Fm-3m TiN(100) on P21/c As2Se3(010) by r2SCAN+rVV10 (remark: this method failed a lab check: work of separation) → interfacial work of separation 0.857 J/m^2